| Compound | Space group | Case | Functional | V/N [Å³/atom] |
|---|---|---|---|---|
| HfRb₂SeS₂ | Cmcm, No. 63 | - | r²SCAN+rVV10 | 30.8 |
| Al₄AuNiY₂ | Amm2, No. 38 | - | DFT (r2SCAN) | 18.6 |
| HfTe | Pnma, No. 62 | - | DFT (r2SCAN) | 23.9 |
| V3SI3Br4 | Cm | - | r²SCAN+U+rVV10 | 28.4 |
| BaAl2HfO6 | R-3 | - | mBEEF | 14.2 |
| NiCoIn₂Sb₂ | R3m, No. 160 | (101̄0)-plane biaxial strain: -1% | hybrid DFT (HSE06) | 19.2 |
| Zn₃Pt₅ | Pbam, No. 55 | - | DFT (PBEsol) | 14.3 |
| K2SrGeCl6 | R3 | - | r²SCAN+rVV10 | 29.9 |
| In₂CdGeO₆ | R3, No. 146 | - | MACE-MPA-0 (machine-learned potential) | 12.5 |
| RuTlCsBr₆ | F4̄3m, No. 216 | - | DFT (r2SCAN) | 32.2 |
| Al₃Ni₂Sr | P6/mmm, No. 191 | - | DFT (r2SCAN) | 17.1 |
| FeMn3B2 | Fmm2 | +2% biaxial strain in the (001) plane | PET-OMat-S (machine-learned potential) | 9.0 |